cubic sodium selenoantimonate | r2SCAN and r2SCAN+rVV10 | static relative permittivity: 13
Ag₂TaF₈ in C2/m | r2SCAN+rVV10 | Ag-site Vzz: 8.05 ×10²¹ V/m² | silver electric field gradient (EFG) asymmetry parameter: 0.87 | Ta-site Vzz: 9.80 ×10²¹ V/m² | tantalum electric field gradient (EFG) asymmetry parameter: 0.24 | size of the Ta NMR quadrupolar coupling CQ: 751 MHz | highest nuclear quadrupole resonance frequency of tantalum: 160 MHz
TaNbO₂I₆ in Cm | MACE-MPA-0+D3(BJ) (machine-learned potential) | formation energy from the elements: -1.4 eV atom⁻¹
Nb2Ti2CN2 in Imm2 | GGA-PBEsol | min. optical phonon freq. at Γ (imag. as negative): 175.2 cm-1 | electron-phonon coupling strength λ: 0.559 | electronic mean free path ℓ at 300 K: 3.510 nm
VCo3Ga2 in Cmmm | MACE-MPA-0 (machine-learned potential) (remark: doubtful: it relaxed to a cell whose proportions differ from the given one's by over 8%) | ω_max(Γ) of the simulation cell: 261.7 cm-1
Sr₅Ga₃TiTa₃O₁₈ in P3 | r²SCAN | total magnetic moment per atom: 0.0 μB/atom
C13H10O4 in P-1 | r2SCAN+rVV10 | n(C 2p) per atom summed over filled states: 2.7 | C 2p-band center vs. VBM (occupied states): -5.10 eV | n(H 1s) per atom summed over filled states: 0.6 | H 1s-band center vs. VBM (occupied states): -5.67 eV | n(O 2p) per atom summed over filled states: 4.5 | O 2p-band center vs. VBM (occupied states): -4.26 eV
Pd₈AlBi₂ in C2/m | r²SCAN | reflectivity (450 nm): 54 % | reflectivity (550 nm): 59 % | reflectivity (633 nm): 62 % | reflectivity (650 nm): 63 %
Li2PtGe in F-43m | r²SCAN | total magnetic moment per atom: 0.0 μB/atom
LiTmTe₂ in P3̄m1, neutral Te monovacancy (V_Te), Te-rich | r2SCAN+rVV10 | energy of formation: 4.4 eV
RuPb2 in I4/mcm | HSE | second-order elastic constant C33: 167.4 GPa | second-order elastic constant C44: 36.47 GPa | ω_max(Γ) of the simulation cell: 186.9 cm-1 | Hill-averaged Poisson ratio: 0.309 | speed of sound (longitudinal, polycrystalline): 3.520 km/s | polycrystalline transverse sound velocity: 1.850 km/s
Li₂V₂Si₅O₁₃ in P1̄ | r²SCAN | density: 3.17 g cm⁻³ | energy above the convex hull of competing phases: 52 meV/atom | cohesion energy: 6.07 eV atom⁻¹
Im3̄m K(100) grown on Pnma SrHfO₃(010) | r2SCAN+rVV10 | smallest cross-interface atomic separation: 2.69 angstrom | interface dipole barrier: 0.635 eV
TiTa₆W₅ in Immm, (101) face | r²SCAN | vacuum work function: 4.0 eV
BeTeSe (Se content 10.8%) in F4̄3m, random-alloy phase | HSE | bandgap calculated with spin–orbit coupling (SOC): 2.44 eV | computed band gap bowing parameter: 0.71 eV
HgSn₂Br₆ in C2/m | r2SCAN+rVV10 | Br 4p-band center vs. VBM (occupied states): -2.10 eV
germanium monoxide in Pca2₁, O monovacancy (V_O) | DD-RSH-CAM | double donor level (+2/+1) above Ev: 0.26 eV | double donor level (+2/+1) below Ec: 2.99 eV | donor level (+1/0) above Ev: 0.81 eV | donor level (+1/0) below Ec: 2.44 eV | transition level (0/−2) above Ev: 2.19 eV | transition level (0/−2) below Ec: 1.05 eV
Ba7Ca8Zn(O2)16 in P1 | PBE0 | computed smallest direct gap: 5.72 eV | density: 4.41 g cm⁻³ | energy above the convex hull of competing phases: 79 meV/atom
potassium iron(III) sulfate in C2/m | r2SCAN+U | total magnetic moment per atom: 0.0 μB/atom
RbBeRhSe3 in Cmcm | r²SCAN | effective electron mass in the c direction: 0.22 mₑ | electron effective mass along a: 21 mₑ
shimazakiite-4O (calcium pyroborate) | GW (G0W0 from r2SCAN) | computed band gap Eg: 7.8 eV
Tl4PbTe3 in I4cm, no spin | r2SCAN+rVV10 | density: 9.03 g cm⁻³ | cohesion energy: 2.90 eV atom⁻¹; vs observed: Tl4PbTe3 (tetragonal, I4/mcm): density 9.07 g/cm³ (experimental density)
RuCo₂Ni₂Si₁₀ in R3m, at 3 GPa | r²SCAN | a-axis lattice constant: 3.755 angstrom | c-axis lattice parameter: 47.56 angstrom | density: 5.293 g cm⁻³ | avg. NN distance rNN: 2.285 angstrom | min. Ru–1NN distance: 2.368 angstrom | largest Ru–ligand distance in the first coordination shell: 2.554 angstrom
Ag₂CuSnSe₃S in Cm | r2SCAN+rVV10 | real part of the relative permittivity at 633 nm: 4.7 | optical dielectric constant (imaginary part, 633 nm): 5.6
melilite-type Nd₂Be₂SiO₇ | r²SCAN | no: 1.881 | refractive index for light polarized along the c axis: 1.841
Sr₂Pd₆BAs in R3̄m | r²SCAN | average interband ε₂ between 800 and 2500 nm: 30
CaHf₃N₄ in P6₃/mmc | Meep, on r2SCAN | wire-grid polarizer extinction ratio at 248 nm: 20.1 dB | WGP transmission T (λ = 248 nm): 53 %
YAuZnIn in F-43m | r²SCAN | average Bader volume of Y: 15.2 Å³ | average Bader volume of Au: 26.1 Å³ | average Bader volume of Zn: 19.0 Å³ | average Bader volume of In: 21.1 Å³
chalcopyrite copper indium telluride, Zr-on-Cu substitution (Zr_Cu), 1 in 8 | mBEEF (remark: doubtful: the moment doesn't fit the electron count, so bands are partly filled on this k-mesh) | cell spin magnetic moment: 1.5 Bohr magnetons | maximum local spin moment: 0.839 Bohr magnetons
Y₂RhPd in Pmc2₁ | r²SCAN | bandwidth of hyperbolic dispersion: 0.00 eV | average interband ε₂ between 800 and 2500 nm: 34
Sr₄CoSbO₈ in Cmmm | r2SCAN+U+rVV10 | formation energy from the elements: -2.6 eV atom⁻¹
Pb₄SbBiO in I4mm | HSE | formation energy from the elements: -0.2 eV atom⁻¹